First-principles data

| crystal | symmetry | theory | electron Fermi-surface complexity factor from one-shot GW | electron effective mass m* from single-shot GW along the axis of smallest mass [mₑ] | maximum eigenvalue of the G0W0 electron effective mass tensor [mₑ] | assured electron Fermi-surface complexity factor Nv*K* at the G₀W₀ level | assured electron density-of-states effective mass (G0W0) [mₑ] |
|---|---|---|---|---|---|---|---|
| rhombohedral WIn₆O₁₂ | No. 148 | G0W0@r2SCAN | 1 | 0.24 | 0.25 | 1 | 0.24 |